crystal, space group, system, theory, heat of solution of Cu [eV], heat of solution of Cu at saturation [eV], change of volume by one atom of Cu [Å³], excess of the heat at saturation over that from the element [eV]
ReRuB3, P63mc, dilute Cu solute, DFT-r2SCAN, 2.50, 2.50, -0.5, 0.00